Task: estimate the r²SCAN, harmonic result for CoAlO3 [R3c].
Answer: edge wavenumber ratio ν_high/ν_low for the first gap in the r2SCAN lattice vibration spectrum (1 in the absence of a gap) 1.03, zero-point energy (r2SCAN) 90.9 meV per atom and vibrational contribution to the entropy at 298 K using the r²SCAN functional 53.5 J/(mol K)

Q: What does r²SCAN, harmonic give for LiTiO2 [I41/amd]?
A: The edge wavenumber ratio ν_high/ν_low for the first gap in the r2SCAN lattice vibration spectrum (1 in the absence of a gap) is 1.07, the zero-point energy (r2SCAN) is 72.0 meV per atom, the vibrational contribution to the entropy at 298 K using the r²SCAN functional is 58.4 J/(mol K) and the C_V per unit volume at 298 K (r²SCAN, harmonic) is 3.58 MJ/(m³·K).

Task: estimate the r²SCAN, harmonic result for YMgIn [P-62m, No. 189].
Answer: edge wavenumber ratio ν_high/ν_low for the first gap in the r2SCAN lattice vibration spectrum (1 in the absence of a gap) 1.2, zero-point energy (r2SCAN) 27.2 meV per atom and vibrational contribution to the entropy at 298 K using the r²SCAN functional 110.1 J/(mol K)

Q: What does r²SCAN, harmonic give for AgCu2PSe4 [I-42m, No. 121]?
A: The edge wavenumber ratio ν_high/ν_low for the first gap in the r2SCAN lattice vibration spectrum (1 in the absence of a gap) is 1.72, the zero-point energy (r2SCAN) is 28.5 meV per atom and the vibrational contribution to the entropy at 298 K using the r²SCAN functional is 310.4 J/(mol K).

Task: estimate the r²SCAN, harmonic result for Ba3ScHfZrO8F [P4mm].
Answer: edge wavenumber ratio ν_high/ν_low for the first gap in the r2SCAN lattice vibration spectrum (1 in the absence of a gap) 1, zero-point energy (r2SCAN) 51.9 meV per atom and vibrational contribution to the entropy at 298 K using the r²SCAN functional 380 J/(mol K)

Task: estimate the r²SCAN, harmonic result for BaPd2In [Pmmn, No. 59].
Answer: edge wavenumber ratio ν_high/ν_low for the first gap in the r2SCAN lattice vibration spectrum (1 in the absence of a gap) 1, zero-point energy (r2SCAN) 19.1 meV per atom and vibrational contribution to the entropy at 298 K using the r²SCAN functional 181.6 J/(mol K)

Q: What does r²SCAN, harmonic give for Ni2Si [Pnma]?
A: The edge wavenumber ratio ν_high/ν_low for the first gap in the r2SCAN lattice vibration spectrum (1 in the absence of a gap) is 1.19, the zero-point energy (r2SCAN) is 44.8 meV per atom, the vibrational contribution to the entropy at 298 K using the r²SCAN functional is 75.6 J/(mol K) and the C_V per unit volume at 298 K (r²SCAN, harmonic) is 3.43 MJ/(m³·K).

Task: estimate the r²SCAN, harmonic result for SrZrGeO5 [C2/c, No. 15] (element: Sr).
Answer: edge wavenumber ratio ν_high/ν_low for the first gap in the r2SCAN lattice vibration spectrum (1 in the absence of a gap) 1.01, zero-point energy (r2SCAN) 65.6 meV per atom, vibrational contribution to the entropy at 298 K using the r²SCAN functional 169.6 J/(mol K), strontium phonon band centre ω_av (r2SCAN) 127 1/cm, strontium mean force constant ⟨F⟩ calculated with r2SCAN 115 N/m and single-axis r.m.s. atomic displacement √⟨u²⟩ of Sr at T = 0 K (r2SCAN meta-GGA) 0.0468 angstrom

Q: What does r²SCAN, harmonic give for orthorhombic Ca2Si [Pnma]?
A: The edge wavenumber ratio ν_high/ν_low for the first gap in the r2SCAN lattice vibration spectrum (1 in the absence of a gap) is 1, the zero-point energy (r2SCAN) is 32.1 meV per atom and the vibrational contribution to the entropy at 298 K using the r²SCAN functional is 96.9 J/(mol K).

Q: What does r²SCAN, harmonic give for Fe3Rh4In [Im-3m, No. 229]?
A: The edge wavenumber ratio ν_high/ν_low for the first gap in the r2SCAN lattice vibration spectrum (1 in the absence of a gap) is 1, the zero-point energy (r2SCAN) is 31.8 meV per atom and the vibrational contribution to the entropy at 298 K using the r²SCAN functional is 256.8 J/(mol K).

Q: What does r²SCAN, harmonic give for Rb2UWSb2O12 [C2/m] (element: Rb)?
A: The edge wavenumber ratio ν_high/ν_low for the first gap in the r2SCAN lattice vibration spectrum (1 in the absence of a gap) is 1.02, the zero-point energy (r2SCAN) is 62.3 meV per atom, the vibrational contribution to the entropy at 298 K using the r²SCAN functional is 446 J/(mol K), the rubidium phonon band centre ω_av (r2SCAN) is 40 1/cm, the rubidium mean force constant ⟨F⟩ calculated with r2SCAN is 11 N/m and the single-axis r.m.s. atomic displacement √⟨u²⟩ of Rb at T = 0 K (r2SCAN meta-GGA) is 0.0753 angstrom.

Q: What does r²SCAN+rVV10, harmonic give for thallium pentaphosphide (TlP5) [Pmc21, No. 26]?
A: The edge wavenumber ratio ν_high/ν_low for the first gap in the r2SCAN lattice vibration spectrum (1 in the absence of a gap) is 1.04, the zero-point energy (r2SCAN) is 45.9 meV per atom and the vibrational contribution to the entropy at 298 K using the r²SCAN functional is 183.6 J/(mol K).